Simulation summary

Sc6Bi3TeS2 (C2/m) by PET-MAD-S 1.6 (machine-learned potential) => volume 23.2 Å³ per atom
YMn2Ga2C (P4/mmm) by MACE-MPA-0 (machine-learned potential) => volume 14.4 Å³ per atom
AgSn (P4/nmm) by GGA-PBEsol => volume 21.2 Å³ per atom
Ru2Ni3Si5 (Cmmm) by HSE => volume 11.5 Å³ per atom
AcHAt2 (R3m) by r2SCAN+rVV10 => volume 34.2 Å³ per atom
ZrTi4N6 (Cmcm) by r²SCAN => volume 10.1 Å³ per atom
Hf2Zr3Zn3 (Immm) by r²SCAN => volume 19.5 Å³ per atom
Ti2CoRhAs2 (Pm) by r²SCAN => volume 15.6 Å³ per atom
AlIn4P2Sb3 (Cm) by r²SCAN => volume 29.8 Å³ per atom
NbPtGa (F-43m) by r²SCAN => volume 18.2 Å³ per atom
CsYIn2Cl6 (R3) by MS1 => volume 37.5 Å³ per atom
RaSmCdPSe2 (Pnma) by r2SCAN+rVV10 => volume 28.2 Å³ per atom
MnNi2Al3 (P-3m1) by r²SCAN => volume 12.6 Å³ per atom
ordered Hf0.25Ti0.75O2 (P2) by HSE => volume 10.6 Å³ per atom
Zn2Y2Cu2As3P (Cm), +1% biaxial strain in the (001) plane by PET-OMAD-S (machine-learned potential) => volume 18.6 Å³ per atom
Ac3Cu2AmO8 (P4mm) by r²SCAN => volume 14.9 Å³ per atom
Ba4P2O (I4/mmm) by r2SCAN+rVV10 => volume 31.3 Å³ per atom
HfSn3 (Pmmm) by r²SCAN => volume 25.9 Å³ per atom
Zn3BeS4 (R3m) by r²SCAN => volume 18.3 Å³ per atom
RbPmTe4 (P4/nbm) by r2SCAN+rVV10 => volume 36.0 Å³ per atom
NaTl2NbSe4 (I-42m) by TPSS => volume 29.6 Å³ per atom
NaNpWO4(SO4) (C2) by r2SCAN+U => volume 13.0 Å³ per atom
AgOs(PO4)2 (C2/m) by r²SCAN => volume 13.4 Å³ per atom
Hg3AlSn4 (Cmmm) by r²SCAN (remark: doubtful: it relaxed to a cell whose proportions differ from the given one's by over 8%) => volume 25.1 Å³ per atom